First-principles data

Pt2Zn3In2 (P63/mmc); r²SCAN; reflectivity (450 nm): 38 %; reflectivity (550 nm): 65 %; reflectivity (633 nm): 73 %; reflectivity (650 nm): 76 %
V4AlC2P (P-6m2); r²SCAN; reflectivity (450 nm): 47 %; reflectivity (550 nm): 51 %; reflectivity (633 nm): 51 %; reflectivity (650 nm): 52 %
PdCu2Ga3 (Pmc21); r²SCAN; reflectivity (450 nm): 63 %; reflectivity (550 nm): 61 %; reflectivity (633 nm): 63 %; reflectivity (650 nm): 63 %
NbWCo (Fddd); r²SCAN; reflectivity (450 nm): 57 %; reflectivity (550 nm): 58 %; reflectivity (633 nm): 59 %; reflectivity (650 nm): 59 %
NbRh5Ge (P4/mmm); r²SCAN; reflectivity (450 nm): 63 %; reflectivity (550 nm): 58 %; reflectivity (633 nm): 52 %; reflectivity (650 nm): 53 %
CaAgZnGa2 (I-4m2); r²SCAN; reflectivity (450 nm): 52 %; reflectivity (550 nm): 53 %; reflectivity (633 nm): 60 %; reflectivity (650 nm): 60 %
VRh6Pd (P4/mmm); r²SCAN; reflectivity (450 nm): 76 %; reflectivity (550 nm): 78 %; reflectivity (633 nm): 77 %; reflectivity (650 nm): 77 %
Hf6Cu7Zn16 (Fm-3m); r²SCAN; reflectivity (450 nm): 57 %; reflectivity (550 nm): 54 %; reflectivity (633 nm): 58 %; reflectivity (650 nm): 58 %
LaSc3 (Imm2); r²SCAN; reflectivity (450 nm): 62 %; reflectivity (550 nm): 63 %; reflectivity (633 nm): 62 %; reflectivity (650 nm): 62 %
Y6CuTe5 (C2/m); r2SCAN+rVV10; reflectivity (450 nm): 25 %; reflectivity (550 nm): 25 %; reflectivity (633 nm): 26 %; reflectivity (650 nm): 27 %
Rh5Ga6 (Immm); r²SCAN; reflectivity (450 nm): 44 %; reflectivity (550 nm): 48 %; reflectivity (633 nm): 58 %; reflectivity (650 nm): 58 %
La2Pd4Sn3Sb (P-4m2); r²SCAN; reflectivity (450 nm): 34 %; reflectivity (550 nm): 52 %; reflectivity (633 nm): 55 %; reflectivity (650 nm): 55 %